Sb₂Se (C2/m)
functional: r2SCAN+rVV10
interband ε2 (0.5 eV): 51
interband ε2 (0.75 eV): 45
interband ε2 (1 eV): 46
interband ε2 (1.25 eV): 54
interband ε2 (1.5 eV): 34
interband ε2 (2 eV): 28

Ag₂Ga₂SeS₃ (C2), silicon at the gallium position (Si_Ga)
functional: r2SCAN with HSE06 band edges
transition level above valence band (+1/0): 2.00 eV
transition level below conduction band (+1/0): 0.03 eV

BaPdNiSi (R3m), cell parameters taken from BaPdNiGa
functional: DFT-PBEsol
remark: doubtful
Drude plasma energy (along c): 1.761 eV

Li₁₂Mg₅Al₁₂ (I4̄3m)
functional: DFT-r2SCAN
ratio of the second-greatest to the greatest of the three principal plasma energies: 1
share of sunlight that a flat surface absorbs: 34 %
transmittance of daylight through a film 10 nm thick: 12 %
plasmonic quality −ε1/ε2 at 250 nm: 2.30
reflectance at 250 nm: 75 %
contrast of the reflectance between polarisations at 250 nm: 0 points

KAg₂SbS₃ (P1̄)
functional: r2SCAN shifted to the HSE06 gap
refractive index at long wavelengths: 2.47
electronic permittivity: 6.10
refractive index at 589 nm: 2.69
birefringence at long wavelengths: 0.175
birefringence at 589 nm: 0.243
onset of direct absorption at 1 per μm: 2.74 eV

Rb₂PdH₂ (I4/mmm)
functional: DFT-HSE06
theoretical smallest direct gap: 2.029 eV

Au₃Ag₂In₂(110) surface (C2/m), 7.6 Å thick layer
functional: DFT-r2SCAN
remark: doubtful: it includes the strain energy of another functional's geometry
surface energy: 0.82 J/m2

CaZn₂(BO₃)₂ (P3̄)
functional: r2SCAN+rVV10 shifted to the HSE06 gap
refractive index at 589 nm (across c): 1.75
refractive index at 589 nm (along c): 1.68

Ag3BiSb2S6 (P-1)
functional: DFT-r2SCAN
bulk modulus: 39 GPa

Ti₂NiAl₃ (R3̄m)
functional: DFT-r2SCAN
density of states within about 0.2 eV of the Fermi level: 0.905 states/eV per atom

Mg₂Y (I4₁/amd), tantalum at the yttrium position (Ta_Y), on 1 of 8 sublattice sites
functional: DFT-r2SCAN
density of states within about 0.4 eV of the Fermi level: 0.850 states/eV per atom

Ni5Cu (P4/mmm)
functional: DFT-HSE06
theoretical band gap: 0.00 eV

LiRu₇Rh₄ (P6̄m2), spin-unpolarized
functional: DFT-r2SCAN
energy of formation: -0.01 eV/atom

La₂AgSn (Fm3̄m)
functional: DFT-r2SCAN
wavelength (dip in reflectance): 550 nm
reflectance (dip in reflectance): 50 %

Cu₂HgIn₂S₅ (Cm), nitrogen at the sulfur position (N_S), 2a site, fractional coordinates 0.29, 0, 0.53, growth limit where the defect forms most readily
functional: r2SCAN with HSE06 band edges
formation energy with Fermi level in mid gap: 3.01 eV

La₂Ni₂Pd₅In (P4/mbm)
functional: DFT-r2SCAN
absorption of a small sphere in water (400 to 700 nm): 15 μm²/μm³
absorption of a small sphere in water (700 to 1350 nm): 4.6 μm²/μm³

Sb4Se3S3 (P21/m)
functional: r2SCAN + SOC
remark: The undoped crystal's own electrons and holes change the coefficient by 10 μV/K or more up to 10¹⁸ per cm³ at 900 K, and the second set's often at heavier doping and lower temperature too. Those values hang on the gap, and on giving electrons and holes the same relaxation time. r2SCAN usually makes a gap too narrow. HSE06 gives these bands a gap of 1.47 eV
undoped Seebeck coefficient (best conducting, 600 K): -792 μV/K
undoped Seebeck coefficient (best conducting, 900 K): -532 μV/K
undoped Seebeck coefficient (second, 600 K): -68 μV/K
undoped Seebeck coefficient (second, 900 K): -159 μV/K
undoped Seebeck coefficient (third, 600 K): 93 μV/K
undoped Seebeck coefficient (third, 900 K): -28 μV/K

Ca₂P₂S₆ (P2₁/c), nitrogen at the sulfur position (N_S), reduced coordinates (0.08, 0.19, 0.93), position 4e
functional: r2SCAN with HSE06 band edges
emission width at 300 K (electron capture at charge 0): 0.56 eV

Hf6Rh5Pd (Immm)
functional: DFT-r2SCAN
interband ε2 (3 eV): 7.8
interband ε2 (5 eV): 13

HfIrPdZn (I4̄m2)
functional: DFT-r2SCAN
interband ε2 (3 eV): 13
interband ε2 (5 eV): 12

platinum disulfide (P3̄m1)
functional: r2SCAN+rVV10
exfoliation energy: 21.6 meV/Å²
exfoliation energy: 79 meV/atom
layer ionisation energy: 6.68 eV

rhombohedral Ga₂O₃(011̄2) with a tetragonal Nb₅Te₄(110) overlayer
functional: r2SCAN+rVV10
shortest distance across: 2.21 Å
interface dipole: -0.05 eV

magnesium cyanamide (R3̄m)
functional: DFT-r2SCAN
mean linear thermal expansion at 300 K: 11.2 ppm/K
mean linear thermal expansion from 300 to 1000 K: 12.9 ppm/K
fully quasi harmonic thermal expansion at 300 K: 11.7 ppm/K
mean Gruneisen parameter at 300 K: 1.28
thermal pressure at 300 K: 3.1 MPa/K
zero point swelling: 1.14 % of volume

GeSi₃ (I4̄2d), temperature: 300
functional: Boltzmann equation in the hybrid HSE06
mean lattice thermal conductivity in HSE06 at 300 K: 71.9 W/(m K)
lattice thermal conductivity in its worst direction at 300 K by the Boltzmann equation in HSE06: 67.82 W/(m K)
ratio of the best direction's lattice thermal conductivity to the worst's at 300 K by the Boltzmann equation in HSE06: 1.09
mean width of the phonons, as a share of their frequency, at 300 K by the Boltzmann equation in HSE06: 0.33 %
share of the lattice thermal conductivity that is tunnelling between modes at 300 K by the Boltzmann equation in HSE06: 0.33 %
experiment: Si0.75Ge0.25 (alloy, amorphous): thermal conductivity = 0.76 W/(m K) (film, differential 3-omega)

famatinite-type Cu₃AsSe₄, Au at infinite dilution
functional: DFT-r2SCAN
remark: it replaces As; with a chemical potential of -0.28 eV for the replaced atom
heat of solution from its element: 0.23 eV

beta-SrCN2 (R-3m)
functional: DFT-PBEsol
lowest optical phonon at the zone centre (negative if imaginary): 202.9 cm⁻¹

K₃MnCrO₈ (R3m), phosphorus at the chromium position (P_Cr)
functional: r2SCAN with HSE06 band edges
remark: further charges may be stable
unpaired electrons (charge 0): 1

Ga₂Sc₂AlN₅ (R3m), at 9 GPa
functional: DFT-PBEsol
lowest optical phonon at the zone centre (negative if imaginary): 111.6 cm⁻¹
mean electronic relative permittivity: 8.959
long-wavelength refractive index (mean over directions): 2.993

Ag₄SbSe₄ (C2/m)
functional: r2SCAN+rVV10
plasma frequency: 2.78 eV
rms Fermi velocity: 4.61 ×10⁵ m/s
resistivity times mean free path: 31.2 ×10⁻¹⁶ Ω m²
lowest plasma frequency: 1.57 eV
highest plasma frequency: 3.72 eV
resistivity times mean free path along best axis: 18.4 ×10⁻¹⁶ Ω m²

CsRbGeBr₃Cl (I4mm)
functional: HISS
volume: 37.4 Å³/atom

Sr₂Cu₇ (R3̄m)
functional: DFT-r2SCAN
volume: 16.8 Å³/atom

PbSO3 (P21/m)
functional: AM05
theoretical smallest direct gap: 3.232 eV